DFT results

formula	symmetry	method	remark	result
trigonal MgW2CoP4	P-3m1	r2SCAN+rVV10	-	volume of the unit cell 116.3 Å³; number of formula units Z 1; volume per atom 14.54 Å³
monoclinic AgCu2TeS	P2_1/m	r2SCAN meta-GGA	-	unit cell volume 191.6 Å³; number of formula units Z 2; volume per atom 19.16 Å³
NaCl-type lithium hydride	-	AM05	-	volume of the unit cell (Z = 4) 65.06 Å³; volume per atom 8.132 Å³
HgMnSSe	Cm	r2SCAN meta-GGA	not the ground state	unit cell volume 409.8 Å³; number of formula units Z 4
ZrNi4As2	P42/mnm	PET-OMat-S (machine-learned potential)	-	unit cell volume 187.6 Å³; number of atoms in the cell 14
orthorhombic ordered Mg0.5Zn0.5Pd	Immm	HSE06 hybrid DFT	-	unit-cell volume 119.0 Å³; number of atoms in the cell 8; volume per atom 14.88 Å³
orthorhombic NH4BePO4 (beryllium ammonium phosphate)	Pna2_1	r2SCAN meta-GGA	-	unit cell volume 369.6 Å³; number of atoms in the cell 44
Ba2CuZnCr2F14	C2/c	r2SCAN+U	-	unit cell volume 1038 Å³; number of atoms in the cell 80